AgHgS in Cmcm; DFT-PBEsol (remark: without LO-TO splitting); top optical phonon: 307 cm-1
water in Cmc2₁; BSE on r2SCAN; linear dichroism of the O K edge: 2.61 Mb; depth of the O K edge's first peak under the conduction band by the Bethe-Salpeter equation: 1.0 eV